{"formula": "Cr4TiSe8 (chromium titanium selenide)", "sg": "#164", "xc": "r2SCAN", "volume of the conventional unit cell (13 atoms) [Å³]": 270.4}
{"formula": "ZnZrO3", "sg": "R3c", "xc": "PBEsol", "volume of the conventional unit cell (hexagonal axes) [Å³]": 348.3, "number of atoms in the cell": 30}
{"formula": "YClF2", "sg": "#63", "xc": "r2SCAN", "volume of the conventional unit cell (Z = 4) [Å³]": 251.8}
{"formula": "Mo-Al compound MoAl2", "sg": "#123", "xc": "r2SCAN", "volume of the conventional unit cell (3 atoms) [Å³]": 56.88}
{"formula": "Sc4AlN5", "sg": "Immm", "xc": "SevenNet-0 (machine-learned potential)", "volume of the conventional unit cell [Å³]": 217.9, "number of atoms in the cell": 20}
{"formula": "Sc2PdAg", "sg": "Fm-3m", "xc": "LDA", "volume of the conventional unit cell (Z = 4) [Å³]": 282.9}
{"formula": "Fe-Pt-Ni compound FePtNi4", "sg": "#156", "xc": "PBEsol", "volume of the conventional unit cell [Å³]": 69.47, "number of formula units Z": 1, "volume per atom [Å³]": 11.58}
{"formula": "LaYGe2", "sg": "Amm2", "xc": "LDA", "volume of the conventional unit cell [Å³]": 189.7, "number of atoms in the cell": 8}
{"formula": "Nb-Cu compound Nb5Cu", "sg": "#65", "xc": "PET-MAD-S 1.6 (machine-learned potential)", "volume of the conventional unit cell (12 atoms) [Å³]": 204.8}
{"formula": "MoCo2NiSi5 (molybdenum cobalt nickel silicide)", "sg": "#8", "xc": "MACE-MPA-0 (machine-learned potential)", "volume of the conventional unit cell (Z = 2) [Å³]": 246.0}
{"formula": "BiNbTaO7F", "sg": "#38", "xc": "SevenNet-l3i5 (machine-learned potential)", "volume of the conventional unit cell (22 atoms) [Å³]": 290.3}
{"formula": "SnMg3Br6Cl2", "sg": "#164", "xc": "r2SCAN+rVV10", "volume of the conventional unit cell [Å³]": 327.5, "number of atoms in the cell": 12, "volume per atom [Å³]": 27.29}
{"formula": "Rb3TeF", "sg": "#221", "xc": "B3PW91", "volume of the conventional unit cell [Å³]": 174.1, "number of atoms in the cell": 5, "volume per atom [Å³]": 34.82}
{"formula": "NaTl3Zn2F8 (sodium thallium zinc fluoride)", "sg": "#164", "xc": "r2SCAN", "volume of the conventional unit cell (14 atoms) [Å³]": 238.8}
{"formula": "Ta-Nb-Mn compound TaNb2Mn3", "sg": "#139", "xc": "BEEF-vdW", "volume of the conventional unit cell [Å³]": 345.6, "number of formula units Z": 4}
{"formula": "AgCO3", "sg": "R-3c", "xc": "OFR2", "volume of the conventional unit cell (hexagonal axes) [Å³]": 337.2, "number of formula units Z": 6}
{"formula": "Ca2Pd4GaSi3 (calcium palladium gallium silicide)", "sg": "#115", "xc": "r2SCAN", "volume of the conventional unit cell (Z = 1) [Å³]": 177.4}
{"formula": "Ta2MoN3 (tantalum molybdenum nitride)", "sg": "#189", "xc": "r2SCAN", "volume of the conventional unit cell (6 atoms) [Å³]": 63.36}
{"formula": "Zr6CoAs2", "sg": "P-62m", "xc": "r2SCAN", "volume of the conventional unit cell [Å³]": 174.2, "number of atoms in the cell": 9}
{"formula": "inverse spinel magnesium indium sulfide", "sg": "#74", "xc": "r2SCAN+rVV10", "volume of the conventional unit cell (Z = 4) [Å³]": 616.6, "volume per atom [Å³]": 22.02}
{"formula": "VCo12Ni10B6 (vanadium cobalt nickel boride)", "sg": "#225", "xc": "r2SCAN", "volume of the conventional unit cell (116 atoms) [Å³]": 1116}
{"formula": "Ho4OsBr4", "sg": "C2/c", "xc": "PBE", "volume of the conventional unit cell [Å³]": 1045, "number of atoms in the cell": 36}
{"formula": "Lu-Y compound LuY", "sg": "#221", "xc": "SevenNet-l3i5 (machine-learned potential)", "volume of the conventional unit cell (2 atoms) [Å³]": 62.31}
{"formula": "Cd4K2Cs2As3P", "sg": "#8", "xc": "PET-MAD-S 1.6 (machine-learned potential)", "volume of the conventional unit cell [Å³]": 764.0, "number of formula units Z": 2}
{"formula": "BeGeN2", "sg": "#26", "xc": "r2SCAN", "volume of the conventional unit cell (8 atoms) [Å³]": 73.44}
{"formula": "Pb3CdSn2Te6 (lead cadmium tin telluride)", "sg": "#38", "xc": "r2SCAN", "volume of the conventional unit cell [Å³]": 793.4, "number of formula units Z": 2}
{"formula": "cesium hexafluorozirconate", "sg": "#225", "xc": "PBE", "volume of the conventional unit cell (Z = 4) [Å³]": 855.0}
{"formula": "Y-Au-Mg-Sn compound Y2Au2MgSn", "sg": "#156", "xc": "SCAN", "volume of the conventional unit cell [Å³]": 138.1, "number of atoms in the cell": 6}
{"formula": "Pb2SeTe", "sg": "#31", "xc": "r2SCAN+rVV10", "volume of the conventional unit cell [Å³]": 255.7, "number of atoms in the cell": 8}
{"formula": "RbGdO2", "sg": "R-3m", "xc": "PBEsol", "volume of the conventional unit cell (hexagonal axes) [Å³]": 207.5, "number of atoms in the cell": 12}
{"formula": "Ba-Zn-Ga compound BaZn3Ga", "sg": "#107", "xc": "PET-MAD-S 1.6 (machine-learned potential)", "volume of the conventional unit cell [Å³]": 217.1, "number of formula units Z": 2}
{"formula": "θ-Ga2Cu", "xc": "PBEsol", "volume of the conventional unit cell [Å³]": 45.16, "number of atoms in the cell": 3, "volume per atom [Å³]": 15.05}